DFT results

1. hexagonal FeInO3: r2SCAN+U rms displacement of Fe along c at 298 K 0.064 Å, root mean square atomic displacement (Fe, ⊥ c, 298 K) 0.064 Å, rms displacement of In along c at 298 K 0.081 Å, root mean square atomic displacement (In, ⊥ c, 298 K) 0.059 Å, rms displacement of O along c at 298 K 0.075 Å, root mean square atomic displacement (O, ⊥ c, 298 K) 0.074 Å
2. Rb2PdBrCl3 (space group Amm2): r2SCAN+rVV10 ΔEf -1.6 eV per atom
3. Cs3Pb2PaS6 (space group C2/m): r2SCAN+rVV10 EFG Vzz (Pb) -1.32 ×10²¹ V/m², electric field gradient asymmetry η at the lead nucleus 0.94, EFG Vzz (Pa) 11.3 ×10²¹ V/m², electric field gradient asymmetry η at the protactinium nucleus 0.23
4. La2Zn2SbAsO2 (space group P4mm), T = 300 K: r2SCAN lattice thermal conductivity along the a axis within a single 100 nm grain 4.0 W m-1 K-1, lattice thermal conductivity along the b axis within a single 100 nm grain 4.0 W m-1 K-1, c-axis lattice thermal conductivity of a single 100 nm grain 1.2 W m-1 K-1
5. Ba(OH)2·H2O (space group Pmc21): r2SCAN+rVV10 electron effective mass 0.52 mₑ
6. Nb3NiAl3Ge2 (space group P-62m): r2SCAN volume-normalized absorption cross section of a small nanosphere in water (400–700 nm) 13 μm²/μm³, volume-normalized absorption cross section of a small nanosphere in water (700–1350 nm) 3.2 μm²/μm³
7. BiInS2 (space group P2_1/m): r2SCAN+rVV10 imaginary part of the interband dielectric function at 3 eV 9.8, imaginary part of the interband dielectric function at 5 eV 11
8. ZrF4 (space group P2_1/c), H interstitial defect (H(i)): r2SCAN with HSE06 band edges E(0/+) - E_VBM 6.39 eV, donor ionization energy (0/+) 1.46 eV, acceptor ionization energy (-/0) 6.53 eV, E_CBM - E(-/0) 1.32 eV